Computed values

Calculations on a substitutional S impurity at the F site in F₆InY in Fm3̄m with r2SCAN with HSE06 band edges (remark: further charges may be stable) yield a zero-phonon line energy E_ZPL for capture of a hole by the defect with charge -1 of 5.09 eV, a relaxation energy for hole capture in charge state -1 of 1.63 eV, a mean phonon energy of the q → q + 1 hole-capture transition with q = -1 of 33 meV, a lower-bound estimate of the Huang–Rhys parameter S for hole trapping in charge state -1 of 48.9, a classical barrier ΔEb for non-radiative hole capture in the -1 charge state of 1.83 eV and a luminescence band maximum for radiative capture of a hole by the defect with charge -1 of 3.46 eV.
Calculations on a H interstitial in BiGaO₆Te in P312 with r2SCAN with HSE06 band edges yield a zero-phonon line energy E_ZPL for capture of a hole by the defect with charge -1 of 2.12 eV, a relaxation energy for hole capture in charge state -1 of 1.34 eV, a mean phonon energy of the q → q + 1 hole-capture transition with q = -1 of 46 meV, a lower-bound estimate of the Huang–Rhys parameter S for hole trapping in charge state -1 of 29.3, a classical barrier ΔEb for non-radiative hole capture in the -1 charge state of 0.11 eV and a luminescence band maximum for radiative capture of a hole by the defect with charge -1 of 0.77 eV.
With r2SCAN with HSE06 band edges, we obtain for the Ta self-interstitial in B-tantalum pentoxide in C2/c (remark: further charges may be stable) a zero-phonon line energy E_ZPL for capture of a hole by the defect with charge +3 of 3.52 eV, a relaxation energy for hole capture in charge state +3 of 0.88 eV, a mean phonon energy of the q → q + 1 hole-capture transition with q = +3 of 64 meV, a lower-bound estimate of the Huang–Rhys parameter S for hole trapping in charge state +3 of 13.8, a classical barrier ΔEb for non-radiative hole capture in the +3 charge state of 1.97 eV and a luminescence band maximum for radiative capture of a hole by the defect with charge +3 of 2.64 eV.
Calculations on a substitutional Tb impurity at the Ca site in scheelite-type calcium molybdate in I4₁/a with HSE06 (remark: further charges may be stable) yield a zero-phonon line energy E_ZPL for capture of a hole by the defect with charge 0 of 4.39 eV, a relaxation energy for hole capture in charge state 0 of 1.01 eV, a mean phonon energy of the q → q + 1 hole-capture transition with q = 0 of 87 meV, a lower-bound estimate of the Huang–Rhys parameter S for hole trapping in charge state 0 of 11.6, a classical barrier ΔEb for non-radiative hole capture in the 0 charge state of 2.84 eV and a luminescence band maximum for radiative capture of a hole by the defect with charge 0 of 3.38 eV.
Calculations on the O self-interstitial in orthorhombic barium orthosilicate in Pnma with r2SCAN with HSE06 band edges (remark: further charges may be stable) yield a ZPL (e⁻ capture at q = 0) of 3.44 eV.
With r2SCAN+rVV10 with HSE06 band edges, we obtain for a Mg vacancy defect in ordered Mg₀.₇₅Hg₀.₂₅Se in P4̄3m a ZPL (e⁻ capture at q = +2) of 1.46 eV, a Franck–Condon relaxation energy on electron trapping by the +2 charge state of 1.12 eV, a mean phonon energy Eph for capture of an electron by the +2 charge state of 18 meV, a lower bound on the Huang–Rhys factor S for electron capture in charge state +2 of 61.5 and a classical NMP barrier (e⁻ capture, initial charge state +2) of 0.03 eV.
With r2SCAN with HSE06 band edges, we obtain for a substitutional Ba impurity at the Cs site in cesium tetrafluoroantimonate(III) (CsSbF₄) in Pbam (Wyckoff position 4h (0.14, 0.76, 0.5)) a zero-phonon line energy E_ZPL for capture of a hole by the defect with charge -1 of 4.15 eV, a relaxation energy for hole capture in charge state -1 of 1.01 eV, a mean phonon energy of the q → q + 1 hole-capture transition with q = -1 of 37 meV, a luminescence band maximum for radiative capture of a hole by the defect with charge -1 of 3.14 eV and a photoluminescence linewidth at room temperature for recombination of a valence-band hole with the defect in charge state -1 of 0.58 eV.
Calculations on Mg on the Ta site in corundum-type Mg₄O₉Ta₂ with r2SCAN with HSE06 band edges (remark: further charges may be stable) yield a ZPL (e⁻ capture at q = -2) of 2.87 eV, a Franck–Condon relaxation energy on electron trapping by the -2 charge state of 1.18 eV, a mean phonon energy Eph for capture of an electron by the -2 charge state of 63 meV, a lower bound on the Huang–Rhys factor S for electron capture in charge state -2 of 18.8, a classical NMP barrier (e⁻ capture, initial charge state -2) of 0.61 eV and an emission maximum assuming radiative electron capture by a center of charge -2 of 1.70 eV.
With r2SCAN with HSE06 band edges, we obtain for Cu on Nb's site in ferroelectric LiNbO3 in R3c (remark: further charges may be stable) a zero-phonon line energy E_ZPL for capture of a hole by the defect with charge -3 of 2.65 eV, a relaxation energy for hole capture in charge state -3 of 0.73 eV, a mean phonon energy of the q → q + 1 hole-capture transition with q = -3 of 73 meV, a lower-bound estimate of the Huang–Rhys parameter S for hole trapping in charge state -3 of 9.9, a classical barrier ΔEb for non-radiative hole capture in the -3 charge state of 1.27 eV and a luminescence band maximum for radiative capture of a hole by the defect with charge -3 of 1.92 eV.
With r2SCAN with HSE06 band edges, we obtain for a substitutional Li impurity at the Zn site in MgSe₃Zn₂ in Cc (on the 4a site, fractional coordinates 0.0, 0.25, 0.5) (remark: further charges may be stable) a ZPL (e⁻ capture at q = 0) of 2.35 eV.
With r2SCAN with HSE06 band edges, we obtain for a substitutional C impurity at the O site in magnesium peroxide (MgO₂) in Pa3̄ a ZPL (e⁻ capture at q = -1) of 4.00 eV, a Franck–Condon relaxation energy on electron trapping by the -1 charge state of 1.48 eV, a mean phonon energy Eph for capture of an electron by the -1 charge state of 88 meV, a lower bound on the Huang–Rhys factor S for electron capture in charge state -1 of 16.9, a classical NMP barrier (e⁻ capture, initial charge state -1) of 1.07 eV and an emission maximum assuming radiative electron capture by a center of charge -1 of 2.52 eV.
With r2SCAN with HSE06 band edges, we obtain for a substitutional Al impurity at the Zr site in ordered Hf₀.₇₅Zr₀.₂₅O₂ in P1̄ a ZPL (e⁻ capture at q = 0) of 4.33 eV, a Franck–Condon relaxation energy on electron trapping by the 0 charge state of 1.29 eV, a mean phonon energy Eph for capture of an electron by the 0 charge state of 52 meV, a lower bound on the Huang–Rhys factor S for electron capture in charge state 0 of 24.9, a classical NMP barrier (e⁻ capture, initial charge state 0) of 1.80 eV and an emission maximum assuming radiative electron capture by a center of charge 0 of 3.04 eV.
With r2SCAN+rVV10 with HSE06 band edges, we obtain for a Cu interstitial in hafnium tetraiodide (HfI₄) in C2/c a zero-phonon line energy E_ZPL for capture of a hole by the defect with charge 0 of 2.17 eV, a relaxation energy for hole capture in charge state 0 of 0.50 eV, a mean phonon energy of the q → q + 1 hole-capture transition with q = 0 of 14 meV, a lower-bound estimate of the Huang–Rhys parameter S for hole trapping in charge state 0 of 36.3, a classical barrier ΔEb for non-radiative hole capture in the 0 charge state of 1.42 eV and a luminescence band maximum for radiative capture of a hole by the defect with charge 0 of 1.68 eV.
Calculations on Cu on the Mg site in AlCuMg₂Se₄ in I4̄2m with r2SCAN with HSE06 band edges (remark: further charges may be stable) yield a ZPL (e⁻ capture at q = 0) of 1.56 eV, a Franck–Condon relaxation energy on electron trapping by the 0 charge state of 0.13 eV, an emission maximum assuming radiative electron capture by a center of charge 0 of 1.43 eV and a PL FWHM (300 K, electron capture, initial charge 0) of 0.19 eV.
Calculations on Se vacancy in Si2Se3S in Cm (site 2a at 0.12 0 0.35) with r2SCAN+rVV10 with HSE06 band edges yield a zero-phonon line energy E_ZPL for capture of a hole by the defect with charge -1 of 2.72 eV, a mean phonon energy of the q → q + 1 hole-capture transition with q = -1 of 26 meV and a luminescence band maximum for radiative capture of a hole by the defect with charge -1 of 2.24 eV.
With r2SCAN+rVV10 with HSE06 band edges, we obtain for Sr vacancy in Rb2SrThS4 in P2/m (remark: further charges may be stable) a ZPL (e⁻ capture at q = -1) of 1.79 eV, a Franck–Condon relaxation energy on electron trapping by the -1 charge state of 0.69 eV, a mean phonon energy Eph for capture of an electron by the -1 charge state of 22 meV, a lower bound on the Huang–Rhys factor S for electron capture in charge state -1 of 31.6, a classical NMP barrier (e⁻ capture, initial charge state -1) of 0.44 eV and an emission maximum assuming radiative electron capture by a center of charge -1 of 1.10 eV.
With r2SCAN with HSE06 band edges, we obtain for the O self-interstitial in low-temperature monoclinic bismuth phosphate (remark: further charges may be stable) a ZPL (e⁻ capture at q = -1) of 3.03 eV, a Franck–Condon relaxation energy on electron trapping by the -1 charge state of 2.24 eV, a mean phonon energy Eph for capture of an electron by the -1 charge state of 65 meV and a classical NMP barrier (e⁻ capture, initial charge state -1) of 0.07 eV.
With r2SCAN with HSE06 band edges, we obtain for a substitutional O impurity at the P site in chalcopyrite zinc germanium phosphide a ZPL (e⁻ capture at q = 0) of 0.96 eV, a Franck–Condon relaxation energy on electron trapping by the 0 charge state of 0.43 eV, a mean phonon energy Eph for capture of an electron by the 0 charge state of 28 meV, a lower bound on the Huang–Rhys factor S for electron capture in charge state 0 of 15.4, a classical NMP barrier (e⁻ capture, initial charge state 0) of 0.17 eV and an emission maximum assuming radiative electron capture by a center of charge 0 of 0.53 eV.
With r2SCAN with HSE06 band edges, we obtain for Dy on Cu's site in CuNb3O8 in P21/c (remark: further charges may be stable) a zero-phonon line energy E_ZPL for capture of a hole by the defect with charge +1 of 1.47 eV, a relaxation energy for hole capture in charge state +1 of 0.32 eV, a mean phonon energy of the q → q + 1 hole-capture transition with q = +1 of 79 meV, a lower-bound estimate of the Huang–Rhys parameter S for hole trapping in charge state +1 of 4.1, a classical barrier ΔEb for non-radiative hole capture in the +1 charge state of 1.02 eV and a luminescence band maximum for radiative capture of a hole by the defect with charge +1 of 1.15 eV.
Calculations on a substitutional Cr impurity at the Sn site in chalcopyrite As₂BeSn with r2SCAN with HSE06 band edges yield a ZPL (e⁻ capture at q = 0) of 0.80 eV, a Franck–Condon relaxation energy on electron trapping by the 0 charge state of 0.19 eV, a mean phonon energy Eph for capture of an electron by the 0 charge state of 32 meV, a lower bound on the Huang–Rhys factor S for electron capture in charge state 0 of 6.0, a classical NMP barrier (e⁻ capture, initial charge state 0) of 0.48 eV and an emission maximum assuming radiative electron capture by a center of charge 0 of 0.61 eV.
With r2SCAN with HSE06 band edges, we obtain for interstitial Mg in MgTa2O6 in P42/mnm (remark: further charges may be stable) a zero-phonon line energy E_ZPL for capture of a hole by the defect with charge +1 of 3.88 eV, a relaxation energy for hole capture in charge state +1 of 1.15 eV, a mean phonon energy of the q → q + 1 hole-capture transition with q = +1 of 70 meV, a lower-bound estimate of the Huang–Rhys parameter S for hole trapping in charge state +1 of 16.4, a classical barrier ΔEb for non-radiative hole capture in the +1 charge state of 1.61 eV and a luminescence band maximum for radiative capture of a hole by the defect with charge +1 of 2.73 eV.
Calculations on a substitutional N impurity at the S site in PbFCl-type FNdS with r2SCAN with HSE06 band edges (remark: further charges may be stable) yield a zero-phonon line energy E_ZPL for capture of a hole by the defect with charge -1 of 1.21 eV and a classical barrier ΔEb for non-radiative hole capture in the -1 charge state of 0.01 eV.
Calculations on Nb on Ti's site in 1T-TiS2 in P-3m1 with r2SCAN+rVV10 with HSE06 band edges yield a zero-phonon line energy E_ZPL for capture of a hole by the defect with charge 0 of 0.35 eV, a relaxation energy for hole capture in charge state 0 of 0.12 eV, a luminescence band maximum for radiative capture of a hole by the defect with charge 0 of 0.23 eV and a photoluminescence linewidth at room temperature for recombination of a valence-band hole with the defect in charge state 0 of 0.18 eV.
Calculations on a substitutional Ni impurity at the vanadium site in strontium pyrovanadate (Sr₂V₂O₇) in C2/m with r2SCAN with HSE06 band edges yield a ZPL (e⁻ capture at q = 0) of 2.67 eV, a Franck–Condon relaxation energy on electron trapping by the 0 charge state of 0.69 eV, a mean phonon energy Eph for capture of an electron by the 0 charge state of 72 meV, a lower bound on the Huang–Rhys factor S for electron capture in charge state 0 of 9.6, a classical NMP barrier (e⁻ capture, initial charge state 0) of 1.42 eV and an emission maximum assuming radiative electron capture by a center of charge 0 of 1.98 eV.